DFT results

We ran r²SCAN+rVV10 on ZnC₈ (P3̄m1, trigonal) and found that its unit-cell volume (Z = 1) is 88.11 Å³.

When InCuLa₂ (P4/mmm, tetragonal) is calculated with MACE-MPA-0 (machine-learned potential), the cell volume (Z = 1) is 110.1 Å³ and the volume per atom is 27.52 Å³.

When Y₂Ge₂O₇ (P2₁/m, monoclinic) is calculated with r²SCAN, the volume of the conventional unit cell is 301.6 Å³ and the number of atoms in the cell is 22.

When SnSrF₆ (P312, trigonal) is calculated with rev-vdW-DF2, the unit cell volume is 141.2 Å³ and the number of formula units Z is 1.

When pyrochlore Hf₂La₂O₇ (Fd3̄m, cubic) is calculated with PET-OMat-S+D3(BJ) (machine-learned potential), the unit cell volume is 1241 Å³, the number of formula units Z is 8 and the volume per atom is 14.10 Å³.

We ran GGA-PBE on rutile PdF₂ (P4₂/mnm, tetragonal) and found that its cell volume V (6 atoms) is 84.72 Å³ and its volume per atom is 14.12 Å³.

When BaP₃ (C2/m, monoclinic) is calculated with r²SCAN, the volume of the conventional unit cell is 400.6 Å³ and the number of atoms in the cell is 16.

We ran r²SCAN on Sc3BBi (Cmmm) and found that its unit cell volume is 418.8 Å³, its number of atoms in the cell is 20 and its volume per atom is 20.94 Å³.